Computed values

When the (112) surface of HgCrO4 [Cmcm] (no spin) is calculated with r²SCAN, the specific surface energy is 0.24 J m⁻².

When orthorhombic Y<sub>3</sub>Mn<sub>2</sub>Ga<sub>9</sub> [Immm] is calculated with r²SCAN, the electron occupation of the 4d subshell per yttrium atom is 2.2, the centroid of the occupied Y 4d PDOS (E<sub>F</sub> = 0) is -2.67 eV, the electron occupation of the 3d subshell per manganese atom is 5.7, the centroid of the occupied Mn 3d PDOS (E<sub>F</sub> = 0) is -2.83 eV, the electron occupation of the 4s subshell per gallium atom is 1.0 and the centroid of the occupied Ga 4s PDOS (E<sub>F</sub> = 0) is -7.23 eV.

When a (001)-oriented triclinic Bi<sub>2</sub>O(SO<sub>4</sub>)<sub>2</sub> surface [P-1] (terminated by O over O and O, from the bulk band edges) is calculated with HSE, the surface electron affinity is 3.42 eV.

We ran r²SCAN on Ti4Sn2BN [P-3m1] and found that its atomic volume is 15.2 Å^3/atom.

When Ti3Ta2B6 [Cmmm] is calculated with r²SCAN, the CIE 1976 lightness is 76, the color coordinate a* is 2, the b* (CIELAB color) is 4 and the CIELAB chroma is 5.

When monoclinic LiEuAsS<sub>3</sub> [P2<sub>1</sub>/c] is calculated with r²SCAN, the electron occupation of the 3p subshell per sulfur atom is 4.7 and the centroid of the occupied S 3p PDOS (E<sub>F</sub> = 0) is -4.03 eV.

When Rb2TiF6 [P63mc] is calculated with r²SCAN, the constant-volume specific heat capacity at 298 K is 0.581 J/(g K).

When beryllium replacing aluminum neighboring a vacant aluminum site in AlAs (aluminum arsenide) is calculated with HSE (remark: Be_Al–v_Al can rearrange into a lower defect; shallow levels aren't counted), the lowest stable q is -4 e.